Simulation summary

Within hybrid DFT (HSE06), Mn2FeGaO6 (P1) is found to have an electronic permittivity of 5.59, a refractive index of 2.36, a birefringence of 0.201, a reflectance below the gap of 0.164 and an electronic polarisability of 14.6 Å³ per formula unit.
LiAuS (Fddd) was studied in DFT (r2SCAN), where its electronic permittivity equals 6.26, its ionic permittivity equals 3.78, its refractive index equals 2.50, its birefringence equals 0.086, its reflectance below the gap equals 0.184 and its electronic polarisability equals 8.69 Å³ per formula unit.
Ba4Hf3S10 (I4/mmm) was studied in r2SCAN and r2SCAN+rVV10, where its electronic permittivity equals 6.98, its ionic permittivity equals 36.2, its refractive index equals 2.64, its birefringence equals 0.088, its reflectance below the gap equals 0.203 and its electronic polarisability equals 69.4 Å³ per formula unit.
Within r2SCAN+U and HSE06, KMnGa2(PO4)3·2H2O (C2/c) is found to have an electronic permittivity of 2.50, an ionic permittivity of 6.04, a refractive index of 1.58, a birefringence of 0.020, a reflectance below the gap of 0.051 and an electronic polarisability of 23.1 Å³ per formula unit.
CuSnIrS4 (Imma) was studied in hybrid DFT (HSE06), where its electronic permittivity equals 8.66, its refractive index equals 2.94, its birefringence equals 0.171, its reflectance below the gap equals 0.243 and its electronic polarisability equals 22.6 Å³ per formula unit.
Within r2SCAN and r2SCAN+rVV10, Tl4HgI6 (P4/mnc) is found to have an electronic permittivity of 6.47, a refractive index of 2.54, a birefringence of 0.115, a reflectance below the gap of 0.190, an electronic polarisability of 62.3 Å³ per formula unit and a highest polar longitudinal frequency of 177 cm-1.
Within DFT (r2SCAN), PrP5 (P21/m) is found to have an electronic permittivity of 11.1, an ionic permittivity of 2.37, a refractive index of 3.33, a birefringence of 0.223, a reflectance below the gap of 0.290 and an electronic polarisability of 24.2 Å³ per formula unit.
KY(SeO3)2 (Pnma) was studied in DFT (r2SCAN), where its electronic permittivity equals 2.96, its ionic permittivity equals 5.54, its refractive index equals 1.72, its birefringence equals 0.105, its reflectance below the gap equals 0.070 and its electronic polarisability equals 15.8 Å³ per formula unit.
Within hybrid DFT (HSE06), La3FeAlS7 (P63) is found to have an electronic permittivity of 6.14, a refractive index of 2.48, a birefringence of 0.003, a reflectance below the gap of 0.181 and an electronic polarisability of 41.3 Å³ per formula unit.
Within hybrid DFT (HSE06), K3OBr (Pm-3m) is found to have an electronic permittivity of 2.59, a refractive index of 1.61, a birefringence of 0.000, a reflectance below the gap of 0.055 and an electronic polarisability of 11.3 Å³ per formula unit.
Within r2SCAN+U and HSE06, Ba2FeTeO6 (C2/m) (remark: has imaginary modes) is found to have an electronic permittivity of 3.93, a refractive index of 1.98, a birefringence of 0.025, a reflectance below the gap of 0.109, an electronic polarisability of 16.9 Å³ per formula unit and a highest polar longitudinal frequency of 740 cm-1.
Within DFT (r2SCAN), La2CuSbS5 (Ima2) is found to have an electronic permittivity of 9.72, a refractive index of 3.12, a birefringence of 0.144, a reflectance below the gap of 0.265, an electronic polarisability of 34.6 Å³ per formula unit and a highest polar longitudinal frequency of 354 cm-1.
Y2MoO3(SeO3)3 (P-1) was studied in hybrid DFT (HSE06), where its electronic permittivity equals 3.81, its refractive index equals 1.95, its birefringence equals 0.151, its reflectance below the gap equals 0.104 and its electronic polarisability equals 27.4 Å³ per formula unit.
Within hybrid DFT (HSE06), MoSeS (P-6m2) is found to have an electronic permittivity of 12.1, a refractive index of 3.48, a birefringence of 1.437, a reflectance below the gap of 0.306 and an electronic polarisability of 10.9 Å³ per formula unit.
Sr2La2MgTi3O12 (P1) was studied in hybrid DFT (HSE06), where its electronic permittivity equals 4.70, its refractive index equals 2.17, its birefringence equals 0.028, its reflectance below the gap equals 0.136 and its electronic polarisability equals 31.8 Å³ per formula unit.
Within hybrid DFT (HSE06), Sr3ZnCoO6 (C2/c) is found to have an electronic permittivity of 4.41, a refractive index of 2.10, a birefringence of 0.142, a reflectance below the gap of 0.126 and an electronic polarisability of 18.0 Å³ per formula unit.